First-principles data

GaN channel with an amorphous Al0.5Si0.5O0.39N0.91 dielectric by dielectric-dependent PBE0 (remark: a learned potential made the glass) -> calculated dielectric film band gap (Eg) 4.910 eV